formula	space group	method	result
Li₂BaZnSbAs	C2/m, no. 12	PBE	unit-cell volume 574.6 Å³; number of formula units Z 4
platinum ditelluride (PtTe₂)	Pnnm, no. 58	r2SCAN+SOC	unit-cell volume (Z = 2) 156.9 Å³
Cu₂HgSiSe₄	I-42m, no. 121	r2SCAN	unit-cell volume 360.8 Å³; number of formula units Z 2
AuCuIn	F-43m, no. 216	PET-MAD-S 1.6 (machine-learned potential)	unit-cell volume (Z = 4) 241.9 Å³
Zr5Tl4C4	P-3m1	r2SCAN	unit-cell volume 240.4 Å³; number of formula units Z 1; volume per atom 18.49 Å³
CsMgP	P4/nmm, no. 129	PBE	unit-cell volume 183.0 Å³; number of atoms in the cell 6; volume per atom 30.50 Å³
ZrTa2C3	C2/m	PBE	unit-cell volume 281.4 Å³; number of formula units Z 4
iron tetrafluoride (FeF₄)	P2₁/c, no. 14	r2SCAN	unit-cell volume (Z = 2) 124.8 Å³